TiW2NbO8 [Cmm2]
functional: PET-OMAD-S (machine-learned potential)
volume: 11.1 Å³/atom

GdH2 [Fm-3m]
functional: r²SCAN
shear modulus: 51 GPa
Young's modulus: 127 GPa

InGaP2(112) [zincblende (110)] with a HoS(100) overlayer, lattice match 3
functional: r2SCAN+rVV10
remark: this method failed a lab check: work of separation
work of separation: 1.28 J/m²

Cs2SrCaBi2 [P-4m2]
functional: r2SCAN+rVV10
hole mass (in the ab plane): 6.2 m_e
hole mass (along c): 4.5 m_e

ZnSb4(NH3)6S7 [P-1]
functional: r2SCAN+rVV10
shear modulus: 9.0 GPa
Young's modulus: 23.4 GPa
Poisson ratio: 0.30
density: 2.95 g/cm³
hydrostatic bulk modulus: 19.4 GPa
universal anisotropy index: 0.42

ordered InAs0.25P0.75 [P-43m], negative charge carriers (e⁻)
functional: HSE06 + spin-orbit coupling
Seebeck coefficient at 900 K (doping 1e+18 per cm³): -315 μV/K
Seebeck coefficient at 900 K (doping 1e+19 per cm³): -144 μV/K

rock-salt VO [Fm-3m]
functional: HSE06+D3
energy of formation: -2.46 eV/atom
experiment: formation enthalpy = -426.38 kJ/mol, or -2.2096 eV/atom

LiNi2Ge [Immm]
functional: PET-OMat-S (machine-learned potential)
highest zone-centre vibration of the computed cell: 459.0 cm⁻¹